{"compound": "tetragonal Ag2InO4", "space_group": "I41/a", "method": "optB88-vdW", "remark": "doubtful: it includes the strain energy of another functional's geometry", "formation energy [eV/atom]": -0.8}
{"compound": "Nb2MnIn", "space_group": "P4/mmm", "method": "r²SCAN", "remark": "metallic, and in good metals electrons carry most of the heat", "bulk over shear modulus": 2.23, "longitudinal sound speed [km/s]": 5.14, "transverse sound speed [km/s]": 2.72, "mean sound speed [km/s]": 3.04, "Debye temperature [K]": 345, "minimum lattice thermal conductivity [W/(m K)]": 0.86}
{"compound": "monoclinic CuGe13Si17P", "space_group": "Pm", "method": "r²SCAN", "states at the Fermi level [per eV per atom]": 0.072}
{"compound": "tetragonal HfIr2Cu", "space_group": "P4/mmm", "method": "r²SCAN", "elastic constant (C11) [GPa]": 360, "elastic constant (C12) [GPa]": 169, "elastic constant (C13) [GPa]": 200, "elastic constant (C33) [GPa]": 345, "elastic constant (C44) [GPa]": 125, "elastic constant (C66) [GPa]": 137}
{"compound": "(100)-oriented tetragonal SrTaIr2Al surface", "space_group": "I-4m2", "system": "8.4 Å film", "method": "r²SCAN", "work function [eV]": 3.6}
{"compound": "rhombohedral BiSb3Te6", "space_group": "R3m", "system": "at 300 K", "method": "r2SCAN+rVV10", "frequency below which heat is carried (50%) [cm-1]": 27, "frequency below which heat is carried (90%) [cm-1]": 94}
{"compound": "Ag2TeSe", "space_group": "Cm", "system": "holes", "method": "r2SCAN + SOC", "remark": "The undoped crystal's own electrons and holes change the coefficient by 10 μV/K or more up to 10²¹ per cm³ at 300 K, up to 10²¹ at 600 K and up to 10²¹ at 900 K, and the second set's often at heavier doping and lower temperature too. Those values, of which some even have their sign reversed, hang on the overlap, and on giving electrons and holes the same relaxation time. r2SCAN can close a real gap. HSE06 gives these bands no gap", "Seebeck coefficient at 600 K (doping 1e+18 per cm³) [μV/K]": -19, "Seebeck coefficient at 600 K (doping 1e+19 per cm³) [μV/K]": -19, "Seebeck coefficient at 600 K (doping 1e+20 per cm³) [μV/K]": -19, "Seebeck coefficient at 600 K (doping 1e+21 per cm³) [μV/K]": -8}
{"compound": "hexagonal Y3O", "space_group": "P6322", "method": "r²SCAN", "magnetic moment [μB/atom]": 0.0}